- chalcopyrite ZnSnP2 [I-42d]: WC formation energy from the elements -0.17 eV atom⁻¹ [experimental value: formation enthalpy -86.6 kJ/mol, or -0.224 eV/atom]
- hexagonal Al3Nb2Hf3N [P6_3/mcm]: DFT-PBEsol formation energy from the elements -0.73 eV atom⁻¹
- tetragonal InAg2BaSe4 [I-42m]: r2SCAN+rVV10 formation energy from the elements -0.89 eV atom⁻¹
- hexagonal CuAu3 [P6_3/mmc]: DFT-PBEsol formation energy from the elements -0.02 eV atom⁻¹ [experimental value: CuAu3 (phase not stated): formation enthalpy -16.1 kJ/mol (298 K)]
- monoclinic PtNi3Nb2 [C2]: DFT (r2SCAN) formation energy from the elements -0.36 eV atom⁻¹
- Cu2MgO4 [P3m1]: DFT (r2SCAN) formation energy from the elements -1.24 eV atom⁻¹
- triclinic Nb2P4O15 [P-1]: DFT (r2SCAN) formation energy from the elements -2.50 eV atom⁻¹
- monoclinic In3Li3SiTe4Se4 [P2]: r2SCAN+rVV10 formation energy from the elements -0.75 eV atom⁻¹
- La6BiSbO6 [Cm]: DFT (r2SCAN) formation energy from the elements -3.11 eV atom⁻¹
- monoclinic AlHf6P2 [P2_1/c]: r2SCAN+rVV10 formation energy from the elements -0.90 eV atom⁻¹
- tetragonal BiZn4Sr4As3F4 [I4mm]: DFT-PBEsol formation energy from the elements -1.84 eV atom⁻¹
- orthorhombic BiCu3O8Se2Cl [Pmmn]: HSE06+D3 formation energy from the elements -0.87 eV atom⁻¹